First-principles data

Zn(OH)Br in P2_12_12_1
functional: r2SCAN+rVV10
formation enthalpy: -1.2 eV atom⁻¹